First-principles data

| Compound | Space group | Method | Absorption of a small sphere in water (400 to 700 nm) [μm²/μm³] | Absorption of a small sphere in water (700 to 1350 nm) [μm²/μm³] |
|---|---|---|---|---|
| ZrTa3Ni2 | Fmm2 | DFT (r2SCAN) | 14 | 3.7 |